Simulation summary

compound, space group, case, method, band gap of the paramagnetic state from DMFT [eV], ratio of the DMFT effective mass to the band mass, DMFT Sommerfeld coefficient Cel/T per formula unit [mJ/(mol K²)], largest PM-state long-lived site magnetic moment along one axis calculated with DMFT [μ_B], lab value
B20 CoSi, P213, "double counting: fixed, bands: r2scan, kelvin: 600", "r2SCAN+DMFT at 600 K with a fixed double counting, paramagnetic", 0.0, 1.30, 0.9, 0.10, CoSi (P213): Sommerfeld coefficient = 1.3 mJ/(mol K²)